DFT results

PET-OMat-S (machine-learned potential) predicts that Pt2AuAg in C2/m has a unit cell volume (Z = 2) of 132.1 Å³.
PET-OMat-S (machine-learned potential) predicts that AgCuIn2Te4 in I-42m, no. 121 has a unit cell volume (Z = 2) of 528.5 Å³.
PET-MAD-S 1.6+D3(BJ) (machine-learned potential) predicts that BeTe in P-3m1 has a cell volume V of 93.30 Å³, a number of atoms in the cell of 4 and a volume per atom of 23.33 Å³.
rVV10 gives Mo3Rh5 in Amm2, no. 38 a conventional cell volume (16 atoms) of 238.7 Å³.